Li2VP2O7 (space group P-1) by hybrid DFT (HSE06) => max. abs. magnetic moment per V atom (within atomic spheres) 2.28 μ_B
Fe3Si (space group Immm) by DFT (r2SCAN) => absorption cross section per particle volume (C_abs/V) for a small sphere immersed in water, 400 to 700 nm 17 μm²/μm³, absorption cross section per particle volume (C_abs/V) for a small sphere immersed in water, 700 to 1350 nm 5.7 μm²/μm³